DFT results

r²SCAN predicts that Co6Ge2Si [Amm2, orthorhombic] (remark: metallic, and in good metals electrons carry most of the heat) has an electronic contribution to the thermal conductivity (WF law, PBEsol, 300 K) of 6.1 W/mK, a Pugh's ductility index (B/G) of 2.35, a vl of 5.98 km/s, a transverse sound velocity of 3.12 km/s, an average sound velocity of 3.49 km/s, a Debye temperature TD of 462 K and a minimum phonon thermal conductivity of 1.3 W/mK.
HSE predicts that lead cadmium fluoride (PbCdF4) [P4/mmm, tetragonal] has a calculated smallest valence-to-conduction band separation at the same k-point of 5.25 eV, a calculated fundamental gap including spin–orbit effects of 4.43 eV and a calculated minimum direct band gap with spin-orbit coupling of 5.11 eV.
In experiments on Zr3N4 (cubic (c-Zr3N4), I-43d), the band gap is 1.6 eV. r²SCAN gives Zr3N4 [Pnma] a calculated smallest valence-to-conduction band separation at the same k-point of 1.45 eV.
a dielectric-dependent hybrid with spin–orbit coupling gives the KNbO3/SrZrO3 interface grown on KTaO3(001) a valence band offset of KNbO3 with respect to SrZrO3 of 0.414 eV, a calculated band gap of KNbO3 of 2.902 eV and a calculated band gap of SrZrO3 of 5.897 eV.
r²SCAN predicts that silver chromium sulfide (AgCr2S4) [Fd-3m, cubic] (evaluated at temperature T = 300 K) (remark: metallic, and in good metals electrons carry most of the heat; the lattice part leaves out scattering by electrons, so may be too high) has a phonon thermal conductivity (κph) of 7.3 W/mK, a lattice contribution to thermal conductivity in the isotopically pure limit of 7.3 W/mK, a lattice thermal conductivity including grain-boundary scattering (100 nm grains) of 4.0 W/mK, a lattice thermal diffusivity αL of 3.6 mm²/s, a heat capacity at constant volume (Cv) of 2.00 MJ/(m³ K) and a heat-capacity-weighted phonon–phonon linewidth in per cent of frequency of 1.0.
r²SCAN gives K2U3O8(IO3)4 [P-1, triclinic] a net magnetic moment μ of 0.00 μB per atom.
PET-OMat-S (machine-learned potential) gives mercury nitride (HgN6) [C2, monoclinic] (at the lattice parameters of ZnN6) a frequency of the lowest Γ-point optical mode (negative values denote imaginary frequencies) of -51.74 1/cm.
GGA-PBEsol predicts that strontium zinc oxide (Sr3ZnO) [Pm-3m, cubic] has a DOS near EF (about ±0.2 eV) of 0.963 states/eV per atom.